First-principles data

Cd2Ir in Fm-3m, #225 by r2SCAN+rVV10 -> conventional cell volume 248.6 Å³, number of formula units Z 4, volume per atom 20.71 Å³
Ti2KF9 in P4/mmm, #123 by r2SCAN meta-GGA -> conventional cell volume 464.4 Å³, number of formula units Z 2
AgNi2AlO4 in I-42m by r2SCAN meta-GGA -> conventional cell volume (16 atoms) 186.0 Å³
LiAsO3 in P-31m, #162 by r2SCANh -> conventional cell volume 98.00 Å³, number of atoms in the cell 10
Zr7Sc in Fm-3m, #225 by r2SCAN meta-GGA -> conventional cell volume (Z = 4) 748.2 Å³
ThOF2 in P21/m, #11 by r2SCAN meta-GGA -> conventional cell volume (Z = 2) 125.3 Å³
Ta2K3SbO9 in P-3m1, #164 by optB88-vdW -> conventional cell volume (Z = 1) 193.5 Å³
AlTa3C in Cmcm, #63 by revTPSS -> conventional cell volume 292.4 Å³, number of atoms in the cell 20